Crystal & Symmetry & Method & Remark & Result \\
\hline
amorphous Hf67Si26Zr7 oxide & - & r2SCAN+rVV10 & a learned potential made the glass; this method failed its lab check; its conductivities tend to be low & Allen-Feldman thermal conductivity at 100 K 0.344 W/mK; Allen-Feldman thermal conductivity at 150 K 0.471 W/mK; Allen-Feldman thermal conductivity at 200 K 0.569 W/mK; Allen-Feldman thermal conductivity at 250 K 0.642 W/mK; Allen-Feldman thermal conductivity at 400 K 0.766 W/mK; Allen-Feldman thermal conductivity at 500 K 0.807 W/mK \\
tetragonal Hf$_{5}$Zn$_{3}$ & P4/mmm, No. 123 & GGA-PBEsol & - & lowest optical-branch frequency at the BZ center (negative for an imaginary mode) 55.39 cm^-1 \\
orthorhombic CaMg$_{14}$CrO$_{16}$ & Pmmm, No. 47 & r2SCAN+U & - & zz component of the Ca electric-field-gradient tensor in its principal axis system -3.90 ×10²¹ V/m²; EFG asymmetry (Ca) 0.68; magnitude of e²qQ/h at the Ca site 3.85 MHz; max. NQR freq. (Ca) 0.784 MHz; zz component of the Cr electric-field-gradient tensor in its principal axis system 9.52 ×10²¹ V/m²; EFG asymmetry (Cr) 0.67 \\
HfS$_{2}$/ZrS$_{3}$ bilayer & - & r2SCAN+rVV10 & - & binding energy per unit area 14.98 meV/Å^2; interfacial distance 3.365 Å; interlayer dipole step 0.104 eV \\